{"compound": "Al3 In1 Sb4(100) slab", "space_group": "P-43m, No. 215", "system": "terminated by a half layer of InAl over 2 Sb, from the bulk band edges", "method": "HSE06", "surface electron affinity [eV]": 3.58}
{"compound": "CuAlTe2", "space_group": "I-42d", "system": "(101) surface, ending in Te over Al, from the bulk band edges", "method": "HSE06", "surface electron affinity [eV]": 3.14}
{"compound": "Ba4 O1 P2(001) slab", "space_group": "Cmce, No. 64", "system": "terminated by a half layer of Ba over Ba, from the bulk band edges", "method": "r²SCAN+rVV10", "surface electron affinity [eV]": 0.82}
{"compound": "Cr1 O6 Ti1 W1(100) slab", "space_group": "P42nm, No. 102", "system": "terminated by 3 O over CrTiW, from the bulk band edges", "method": "r²SCAN+U", "surface electron affinity [eV]": 5.20}
{"compound": "Lu1 O3 Sc1(100) slab", "space_group": "Pnma, No. 62", "system": "11.3 Å film", "method": "HSE06", "surface electron affinity [eV]": 2.19}
{"compound": "C1 Li1 N1 S1(011) slab", "space_group": "Pnma, No. 62", "system": "terminated by S over Li, from the bulk band edges", "method": "r²SCAN", "surface electron affinity [eV]": 2.11}
{"compound": "Br4 Ca1 Li2(110) slab", "space_group": "C2/m, No. 12", "system": "4.0 Å film", "method": "HSE06", "surface electron affinity [eV]": 2.29}
{"compound": "Ba3 C3 Ir1 N3(11-20) slab", "space_group": "P63/m, No. 176", "system": "terminated by N (out of BaN) over Ba, N, C, Ba (out of BaN) and BaCN, from the bulk band edges", "method": "r²SCAN", "surface electron affinity [eV]": 1.36}
{"compound": "rock-salt AgF(001) slab", "system": "12.2 Å film", "method": "r²SCAN", "surface electron affinity [eV]": 5.47}
{"compound": "C10H20CaN2O8S2(011) slab", "space_group": "P-1, No. 2", "system": "terminated by O over 2 H, from the bulk band edges", "method": "r²SCAN+rVV10", "surface electron affinity [eV]": 1.44}
{"compound": "C4H4CdN4O6(001) slab", "space_group": "P21/c, No. 14", "system": "terminated by H (out of HO) over H (out of HN), N, C, N, CH (out of CHO), C, H, C, C, H, C, CHO, N, O, C, N, HN, HO, O, N, Cd, O, 2 O, O, Cd, N, O, HO, HN, N, C, O, N and CHO, from the bulk band edges", "method": "r²SCAN+rVV10", "surface electron affinity [eV]": 3.72}
{"compound": "F3 Ni1(10-11) slab", "space_group": "R-3, No. 148", "system": "terminated by F over Ni, from the bulk band edges", "method": "r²SCAN+U", "remark": "The electron affinity lies outside the usual range, so it may be wrong", "surface electron affinity [eV]": 8.41}
{"compound": "C24H28B2CaN16O2(011) slab", "space_group": "P-1, No. 2", "system": "terminated by H (out of C2H2N) over CHN (out of C3H3N), a half layer of C2N2, C2H2 (out of C3H3N), H, H, C2H2, C2HN (out of C2H2N) and N, from the bulk band edges", "method": "r²SCAN+rVV10", "surface electron affinity [eV]": 1.99}
{"compound": "La7GdO12", "space_group": "I212121", "system": "(101) surface, ending in LaO2 over La3O3, from the bulk band edges", "method": "r²SCAN", "surface electron affinity [eV]": 0.53}
{"compound": "ZnInGaSe4", "space_group": "I-4", "system": "(001) surface, ending in half a plane of In over 2 Se, from the bulk band edges", "method": "r²SCAN+rVV10", "surface electron affinity [eV]": 4.02}
{"compound": "Ca1 Mg1 Si1(001) slab", "space_group": "Pnma, No. 62", "system": "terminated by Ca over Si, from the bulk band edges", "method": "HSE06", "surface electron affinity [eV]": 2.20}